First-principles data

compound & space group & method & result \\
\hline
AgO₂₄P₆Sn₄ & P1̄ & DFT-r2SCAN & mean onsite force constant of the silver atoms 91 N/m; mean onsite force constant of the tin atoms 437 N/m; mean onsite force constant of the phosphorus atoms 983 N/m; mean onsite force constant of the oxygen atoms 359 N/m \\
Bi₄O₁₂Ti₃ & Cc & DFT-r2SCAN & mean onsite force constant of the bismuth atoms 173 N/m; mean onsite force constant of the titanium atoms 367 N/m; mean onsite force constant of the oxygen atoms 173 N/m \\
GeHgLi₂Se₄ & I4̄2m & r2SCAN+rVV10 & mean onsite force constant of the lithium atoms 51 N/m; mean onsite force constant of the mercury atoms 63 N/m; mean onsite force constant of the germanium atoms 216 N/m; mean onsite force constant of the selenium atoms 117 N/m \\
K4ZrTe4 & P42/nmc & r2SCAN+rVV10 & mean onsite force constant of the potassium atoms 23 N/m; mean onsite force constant of the zirconium atoms 222 N/m; mean onsite force constant of the tellurium atoms 72 N/m \\
B₂NbNi & Pnma & DFT-r2SCAN & mean onsite force constant of the niobium atoms 263 N/m; mean onsite force constant of the nickel atoms 232 N/m; mean onsite force constant of the boron atoms 224 N/m \\
LaRbSe₂ & R3̄m & r2SCAN+rVV10 & mean onsite force constant of the rubidium atoms 33 N/m; mean onsite force constant of the lanthanum atoms 112 N/m; mean onsite force constant of the selenium atoms 71 N/m \\
Br₃Gd₅O₁₀Se₂ & C2/m & DFT-r2SCAN & mean onsite force constant of the gadolinium atoms 200 N/m; mean onsite force constant of the selenium atoms 514 N/m; mean onsite force constant of the bromine atoms 49 N/m; mean onsite force constant of the oxygen atoms 200 N/m \\
CuFO₃V & P1̄ & DFT-r2SCAN & mean onsite force constant of the copper atoms 207 N/m; mean onsite force constant of the vanadium atoms 553 N/m; mean onsite force constant of the oxygen atoms 252 N/m; mean onsite force constant of the fluorine atoms 114 N/m \\
α-SV₃ & - & DFT-r2SCAN & mean onsite force constant of the vanadium atoms 186 N/m; mean onsite force constant of the sulfur atoms 228 N/m \\
BaF₈Sn₂V & P1̄ & r2SCAN+U & mean onsite force constant of the barium atoms 87 N/m; mean onsite force constant of the tin atoms 174 N/m; mean onsite force constant of the vanadium atoms 223 N/m; mean onsite force constant of the fluorine atoms 83 N/m \\
C15b Laves phase CaMgNi₄ & - & DFT-r2SCAN & mean onsite force constant of the calcium atoms 120 N/m; mean onsite force constant of the magnesium atoms 72 N/m; mean onsite force constant of the nickel atoms 112 N/m \\
KAuO & I4/mmm & DFT-r2SCAN & mean onsite force constant of the potassium atoms 43 N/m; mean onsite force constant of the gold atoms 202 N/m; mean onsite force constant of the oxygen atoms 184 N/m \\
pyroxene CaGe₂O₆Zn & - & DFT-r2SCAN & mean onsite force constant of the calcium atoms 121 N/m; mean onsite force constant of the zinc atoms 134 N/m; mean onsite force constant of the germanium atoms 578 N/m; mean onsite force constant of the oxygen atoms 253 N/m \\
YAu2 & I4/mmm & DFT-r2SCAN & mean onsite force constant of the yttrium atoms 127 N/m; mean onsite force constant of the gold atoms 70 N/m \\
AlC₂V₃ & P6₃/mmc & DFT-r2SCAN & mean onsite force constant of the vanadium atoms 290 N/m; mean onsite force constant of the aluminum atoms 121 N/m; mean onsite force constant of the carbon atoms 299 N/m \\
F₆FeMn₂ & P4₂/mnm & r2SCAN+U & mean onsite force constant of the manganese atoms 163 N/m; mean onsite force constant of the iron atoms 184 N/m; mean onsite force constant of the fluorine atoms 95 N/m \\
IO₆PbRb & P6₃22 & DFT-r2SCAN & mean onsite force constant of the rubidium atoms 34 N/m; mean onsite force constant of the lead atoms 349 N/m; mean onsite force constant of the iodine atoms 782 N/m; mean onsite force constant of the oxygen atoms 209 N/m \\
Fe-langasite Fe₃NbO₁₄Si₂Sr₃ & - & r2SCAN+U & mean onsite force constant of the strontium atoms 104 N/m; mean onsite force constant of the iron atoms 329 N/m; mean onsite force constant of the niobium atoms 439 N/m; mean onsite force constant of the silicon atoms 715 N/m; mean onsite force constant of the oxygen atoms 249 N/m \\
CoF₆Mg & R3̄ & r2SCAN+U & mean onsite force constant of the magnesium atoms 159 N/m; mean onsite force constant of the cobalt atoms 724 N/m; mean onsite force constant of the fluorine atoms 162 N/m \\
tetragonal MoO₂ & - & r2SCAN+U & mean onsite force constant of the molybdenum atoms 396 N/m; mean onsite force constant of the oxygen atoms 192 N/m \\
Ag₂Cr₂S₆Sn & C2/m & DFT-r2SCAN & mean onsite force constant of the silver atoms 82 N/m; mean onsite force constant of the chromium atoms 196 N/m; mean onsite force constant of the tin atoms 180 N/m; mean onsite force constant of the sulfur atoms 150 N/m \\
As₂F₁₂Pd & P1̄ & r2SCAN+rVV10 & mean onsite force constant of the palladium atoms 207 N/m; mean onsite force constant of the arsenic atoms 808 N/m; mean onsite force constant of the fluorine atoms 193 N/m \\
alpha″-Fe₈N & - & DFT-r2SCAN & mean onsite force constant of the iron atoms 185 N/m; mean onsite force constant of the nitrogen atoms 264 N/m \\
Ba2LaMoO6 & P21/c & r2SCAN+U & mean onsite force constant of the barium atoms 82 N/m; mean onsite force constant of the lanthanum atoms 214 N/m; mean onsite force constant of the molybdenum atoms 437 N/m; mean onsite force constant of the oxygen atoms 138 N/m \\